Computed values

Compound  Space group  Functional  Unit cell volume (40 atoms) [Å³]
orthorhombic ordered Ba2.5Sr1.5Pt  Ibam  DFT-r2SCAN  2032